DFT results

Task: estimate the PBEsol+DMFT result for Co3Cu8 [C2/m].
Answer: largest paramagnetic-state d-shell local moment at long times 1.128 μ_B, highest instantaneous on-site magnetic moment of the d electrons 1.654 μ_B and quasiparticle mass renormalisation 3.002

Q: What does PBEsol+DMFT give for Ni6InSb [P-6m2]?
A: The largest paramagnetic-state d-shell local moment at long times is 0.111 μ_B and the highest instantaneous on-site magnetic moment of the d electrons is 0.987 μ_B.

Task: estimate the PBEsol+DMFT result for rhombohedral NbIn [R-3m, no. 166].
Answer: largest paramagnetic-state d-shell local moment at long times 0.147 μ_B, highest instantaneous on-site magnetic moment of the d electrons 1.762 μ_B and quasiparticle mass renormalisation 1.127

Task: estimate the PBEsol+DMFT result for hexagonal Ti6AgSn [P-6m2, no. 187].
Answer: largest paramagnetic-state d-shell local moment at long times 0.330 μ_B, highest instantaneous on-site magnetic moment of the d electrons 1.714 μ_B and quasiparticle mass renormalisation 1.334

Task: estimate the PBEsol+DMFT result for a (11-20) film of SrIrNiZn (about 8 Å thick).
Answer: largest paramagnetic-state d-shell local moment at long times 0.190 μ_B, highest instantaneous on-site magnetic moment of the d electrons 0.997 μ_B and quasiparticle mass renormalisation 1.327

Q: What does PBEsol+DMFT give for orthorhombic Fe5Hg [Cmmm, no. 65]?
A: The largest paramagnetic-state d-shell local moment at long times is 2.178 μ_B and the highest instantaneous on-site magnetic moment of the d electrons is 2.535 μ_B.

Task: estimate the PBEsol+DMFT result for tetragonal Hf2RuRh [P4/mmm, no. 123] (1 + 1 superlattice).
Answer: largest paramagnetic-state d-shell local moment at long times 0.085 μ_B, highest instantaneous on-site magnetic moment of the d electrons 1.462 μ_B and quasiparticle mass renormalisation 1.078

Task: estimate the PBEsol+DMFT result for hexagonal Sc6RuTe2 [P-62m, no. 189] (-2.25% uniaxial strain along [1-100]).
Answer: largest paramagnetic-state d-shell local moment at long times 0.032 μ_B, highest instantaneous on-site magnetic moment of the d electrons 1.476 μ_B and quasiparticle mass renormalisation 1.010

Q: What does PBEsol+DMFT give for orthorhombic MnZn4Ga8 [Immm, no. 71]?
A: The largest paramagnetic-state d-shell local moment at long times is 2.161 μ_B and the highest instantaneous on-site magnetic moment of the d electrons is 2.735 μ_B.

Task: estimate the PBEsol+DMFT result for orthorhombic TaPd3 [Pmmn, no. 59].
Answer: largest paramagnetic-state d-shell local moment at long times 0.022 μ_B, highest instantaneous on-site magnetic moment of the d electrons 0.774 μ_B and quasiparticle mass renormalisation 1.017

Q: What does PBEsol+DMFT give for Co substituting for Mg in MgCN2 [R-3m] (1 in 16)?
A: The largest paramagnetic-state d-shell local moment at long times is 2.819 μ_B and the highest instantaneous on-site magnetic moment of the d electrons is 2.856 μ_B.

Q: What does PBEsol+DMFT give for Zr4RhPdP2 [Pm]?
A: The largest paramagnetic-state d-shell local moment at long times is 0.029 μ_B, the highest instantaneous on-site magnetic moment of the d electrons is 1.232 μ_B and the quasiparticle mass renormalisation is 1.009.

Task: estimate the PBEsol+DMFT result for ZnMn2CrO6 [R3] (-0.75% biaxial strain in the (0001) plane).
Answer: largest paramagnetic-state d-shell local moment at long times 3.770 μ_B and highest instantaneous on-site magnetic moment of the d electrons 3.876 μ_B

Task: estimate the PBEsol+DMFT result for tetragonal Pt4Ni5 [I4/m, no. 87].
Answer: largest paramagnetic-state d-shell local moment at long times 0.643 μ_B and highest instantaneous on-site magnetic moment of the d electrons 1.059 μ_B

Q: What does PBEsol+DMFT give for neutral Va_K (6-fold site) in orthorhombic K3Cu2O4 [Cmcm, no. 63] (36-atom cell)?
A: The largest paramagnetic-state d-shell local moment at long times is 0.758 μ_B and the highest instantaneous on-site magnetic moment of the d electrons is 0.903 μ_B.

Q: What does PBEsol+DMFT give for rhombohedral Hf2V3Rh [R-3m, no. 166]?
A: The largest paramagnetic-state d-shell local moment at long times is 0.199 μ_B, the highest instantaneous on-site magnetic moment of the d electrons is 1.915 μ_B and the quasiparticle mass renormalisation is 1.222.